First-principles data

V6CoPd (P4/mmm, tetragonal)
functional: r2SCAN
conventional cell volume (Z = 1): 105.3 Å³

IrAl2 (Fm-3m, cubic)
functional: PET-OMAD-S (machine-learned potential)
conventional cell volume (Z = 4): 200.8 Å³
volume per atom: 16.73 Å³

AtBr2Cl (Cmc21, orthorhombic)
functional: rVV10
conventional cell volume (Z = 4): 536.9 Å³

Hf2WMo3N6 (P3m1)
functional: PBEsol
conventional cell volume: 124.9 Å³
number of formula units Z: 1